TiBeCs2O4 (Pnma) by r²SCAN → E_f -2.66 eV per atom
Ba2NbSbO6 (R3) by GGA-PBE → E_f -2.46 eV per atom
SbOBr (P2_1) by r2SCAN+D4 → E_f -1.11 eV per atom
ScOF (I4_1md) by HSE → E_f -3.82 eV per atom